RuTeCl [P1, #1] by rev-vdW-DF2 (remark: doubtful: two programs disagree under rev-vdW-DF2) → energy relative to the C2/m order 11.67 meV/atom